Calculated properties

Compound & Symmetry & Case & Theory & E$_{surf}$ [J/m^2] \\
\hline
hexagonal MgScSbTe & No. 186 & (0001)-oriented surface & r²SCAN+rVV10 & 0.76 \\